{"formula": "chalcopyrite MgSnAs2", "sg": "I-42d", "xc": "r2SCAN+rVV10", "unit cell volume (16 atoms) [Å³]": 437.6, "volume per atom [Å³]": 27.35}
{"formula": "Ca3Ge2SnTe6", "sg": "P1", "xc": "PET-MAD-S 1.6 (machine-learned potential)", "unit cell volume (12 atoms) [Å³]": 377.8}
{"formula": "F3LiOV", "sg": "P21", "xc": "r2SCAN+U", "unit cell volume (Z = 2) [Å³]": 139.3}
{"formula": "Mo2NbS8W", "sg": "P3m1", "xc": "PBE+D3(BJ)", "unit cell volume (Z = 1) [Å³]": 211.2}
{"formula": "Ba2FeNi3P8", "sg": "P-4m2", "xc": "r²SCAN", "unit cell volume [Å³]": 245.9, "number of formula units Z": 1, "volume per atom [Å³]": 17.56}
{"formula": "CaLiSr", "sg": "P4/nmm", "xc": "r2SCAN+D3(BJ)", "unit cell volume [Å³]": 243.3, "number of atoms in the cell": 6}
{"formula": "Co3V", "sg": "I4/mmm", "xc": "MACE-MPA-0 (machine-learned potential)", "unit cell volume [Å³]": 88.56, "number of formula units Z": 2}
{"formula": "AlB2Ru3", "sg": "Pmm2", "xc": "r²SCAN", "unit cell volume (6 atoms) [Å³]": 66.78}
{"formula": "La2Pd2Sn", "sg": "C2/c", "xc": "r²SCAN", "unit cell volume [Å³]": 488.4, "number of formula units Z": 4}
{"formula": "Ca4O8SnW", "sg": "P4/mmm", "xc": "GGA-PBEsol", "unit cell volume (14 atoms) [Å³]": 185.9}
{"formula": "β-manganese dioxide", "sg": "P42/mnm", "xc": "SevenNet-l3i5 (machine-learned potential)", "remark": "not the ground state", "unit cell volume [Å³]": 58.38, "number of atoms in the cell": 6}
{"formula": "K2TiS3", "sg": "C2/m", "xc": "r²SCAN", "unit cell volume [Å³]": 570.2, "number of atoms in the cell": 24}